DFT results

At the r2SCAN+rVV10 level, Pb3Sb2 [R-3m] shows a cell volume V (hexagonal axes, 15 atoms) of 487.2 Å³ and a volume per atom of 32.48 Å³. According to PBEsol, Li2AuSb [F-43m] has a unit cell volume of 275.5 Å³, a number of formula units Z of 4 and a volume per atom of 17.22 Å³. At the r²SCAN level, LiAl5O2N4 [P2/m] shows a cell volume V of 256.6 Å³ and a number of atoms in the cell of 24. According to r²SCAN, Sr4O2TeSe [Amm2] has a volume of the conventional unit cell of 433.9 Å³ and a number of atoms in the cell of 16.